ThRhIrZn (P4/nmm, No. 129)
functional: r2SCAN meta-GGA
net magnetic moment: 0.00 μB per formula unit

YFeSi (P4/nmm, No. 129)
functional: vdW-DF-cx
net magnetic moment: 0.00 μB per formula unit